Calculated properties

DFT (PBE) run on cubic Cr3Pt in Pm-3n, cubic finished: net magnetic moment per formula unit = 0.00 μB